Simulation summary

At the r2SCAN with independent particles and HSE06's gap, where absorption reaches 1 per μm level, Rb₆Na₂Sb₂S₉ (P-3m1) (remark: 1.27 eV above the gap) shows an E(α = 1 μm⁻¹) of 3.29 eV.